Task: estimate the r2SCAN+rVV10 result for O1 Pb1 [I4/m].
Answer: computed band gap 1.61 eV
As measured, O1 Pb1 (α, P4/nmm) has a band gap of 1.96 eV (direct).

Task: estimate the HSE06 result for Bi1 K1 O6 Os1 Sc1 [P21].
Answer: computed band gap 1.90 eV

Q: What does optB88-vdW give for ordered Hf0.5Zr0.5Re2 [F-43m]?
A: The computed band gap is 0.00 eV.

Q: What does PBEsol give for Al5 Co4 Ru1 [P4/mmm]?
A: The computed band gap is 0.00 eV.